Computed values

crystal, symmetry, theory, density ρ [g/cm^3], mean nearest-neighbor separation [Å], length of lattice vector a [Å], unit-cell edge length b [Å], c-axis length [Å], average distance from the B site to its 4 nearest neighbors [Å]
Ga2B4AsSb5, Pmm2, r²SCAN, 5.837, 2.307, 3.840, 11.62, 5.525, 2.306